SrCuZnGe$_2$ [I$\bar{4}$m2] | DFT (r2SCAN) | unit cell volume (10 atoms): 191.6 Å³